Simulation summary

[r2SCAN+rVV10] Cs4MgCd5Te2S6 [P21], (001) surface: surface energy = 0.3 J/m^2
[MACE-MPA-0 (machine-learned potential)] VOF [P41212], (001) surface, 4.6 Å film: surface energy = 1.5 J/m^2
[r2SCAN meta-GGA] S4Tm3 [#65], (010) face: surface energy = 0.7 J/m^2
[r2SCAN meta-GGA] Ho3O6Rh [#148], (21-34) face: surface energy = 1.5 J/m^2
[r2SCAN meta-GGA] O8Se2VY [#39], (110) face, outermost layer O, subsurface O and O: surface energy = 0.7 J/m^2
[r2SCAN meta-GGA] FeMn [#129], (102) face: surface energy = 2.2 J/m^2
[r2SCAN meta-GGA] Au4BaIn4 [#137], (110) face: surface energy = 0.6 J/m^2
[r2SCAN meta-GGA] CaO6SiTe [#149], (10-11) face (remark: may be polar): surface energy = 1.2 J/m^2